First-principles data

[r2SCAN+D3] wurtzite-derived beryllium silicon nitride: isotropic shear modulus = 191 GPa, polycrystalline Young's modulus E = 452 GPa, isotropic Poisson ratio ν = 0.187, elastic modulus C11 = 536 GPa, elastic modulus C12 = 129 GPa, elastic modulus C13 = 81.0 GPa
[rVV10] CuAs2O4 in P42/mbc: isotropic shear modulus = 9.98 GPa, polycrystalline Young's modulus E = 27.4 GPa, isotropic Poisson ratio ν = 0.372, elastic modulus C11 = 36.0 GPa, elastic modulus C12 = 33.0 GPa, elastic modulus C13 = 20.1 GPa
[rVV10] C15 yttrium dialuminide: isotropic shear modulus = 62.6 GPa, polycrystalline Young's modulus E = 150 GPa, isotropic Poisson ratio ν = 0.195, elastic modulus C11 = 176 GPa, elastic modulus C12 = 34.8 GPa, elastic modulus C13 = 34.8 GPa [measured: C11 = 171 GPa]